Computed values

Ra2CdReO6 (Fm-3m) by r2SCAN meta-GGA -> volume of the unit cell 600.4 Å³, number of atoms in the cell 40
trigonal CI₂Y₂ (P3̄m1, trigonal) by HSE06+D3 -> unit-cell volume 135.9 Å³, number of atoms in the cell 5
monoclinic B₂Na₂O₁₀Sc₂Te (P2₁/c, monoclinic) by r2SCAN meta-GGA -> unit-cell volume 369.9 Å³, number of atoms in the cell 34
hexagonal C₂Nb₄PSn (P6̄m2, hexagonal) by SevenNet-l3i5 (machine-learned potential) -> unit-cell volume 119.9 Å³, number of formula units Z 1, volume per atom 14.98 Å³
trigonal Cd₆SSe₅ (P3m1, trigonal) by DFT (PBE) -> volume of the unit cell (12 atoms) 351.1 Å³
Cd5HgS2Te4 (P3m1) by DFT (PBEsol) -> cell volume (12 atoms) 370.6 Å³
rock-salt neptunium mononitride by r2SCAN meta-GGA -> conventional cell volume (Z = 4) 122.3 Å³, volume per atom 15.29 Å³
orthorhombic InLiO₄Si (Pnma, orthorhombic) by r2SCAN meta-GGA -> volume of the unit cell (Z = 4) 308.8 Å³
trigonal KRhTe₂ (P3̄m1, trigonal) by r²SCAN+D3(BJ)-ATM -> unit cell volume (4 atoms) 111.1 Å³
tetragonal Al₂As₃Ga (I4̄m2, tetragonal) by DFT (PBEsol) -> unit-cell volume (Z = 2) 274.4 Å³
orthorhombic Mn₃NiO₅ (Cmcm, orthorhombic) by r²SCAN+U -> cell volume (36 atoms) 364.3 Å³
Ca2Au9Zn3 (C2/c) by r2SCAN meta-GGA -> cell volume V (Z = 4) 1046 Å³, volume per atom 18.68 Å³